Calculations on Ag₃Ga₂Sr (P6/mmm, hexagonal) with r2SCAN yield a volume of 20.8 Å³/atom.
Calculations on RbTe₂Y (P6₃/mmc, hexagonal) (600 K) with r2SCAN+rVV10 yield a cubic forces at classical thermal displacements percent of harmonic of 30, a four phonon percent of heat carrying phonons scattering of 17 and a tunnelling percent of conductivity of 10.
Calculations on melt-quenched amorphous SiN (atomic ratio Si:N = 93:7, ρ = 2.479 g/cm³) with r2SCAN+rVV10 (remark: a learned potential made the glass) yield a pressure of 2.7 GPa.
With SCAN, we obtain for ordered Ta₀.₂₅Nb₀.₇₅N (C2/m, monoclinic) (remark: doubtful: it includes the strain energy of another functional's geometry) an energy relative to the Pmm2 order of -0.213 meV/atom.
Calculations on BaMoS₃ (P2₁/c, monoclinic) with r2SCAN yield a density of 4.74 g/cm³.
Calculations on Ag₂Au₅Zn₃ (C2/c, monoclinic) with r2SCAN yield a plasma frequency of 6.10 eV, a rms Fermi velocity of 9.69 ×10⁵ m/s, a resistivity times mean free path of 13.7 ×10⁻¹⁶ Ω m², a lowest plasma frequency of 5.79 eV, a highest plasma frequency of 6.50 eV and a resistivity times mean free path along best axis of 12.3 ×10⁻¹⁶ Ω m².
With r2SCAN, we obtain for ScGeTe (P4/nmm) a volume of 22.3 Å³/atom.
Calculations on CuIrS4 (P21/c) with r2SCAN yield a mean Bader charge (Cu) of 0.63 e, a mean Bader charge (Ir) of 0.58 e and a mean Bader charge (S) of -0.30 e.